Simulation summary

We ran DFT (r2SCAN) on G-phase Zr₆Ni₇Al₁₆ and found that its cell volume is 1735 Å³ and its number of atoms in the cell is 116.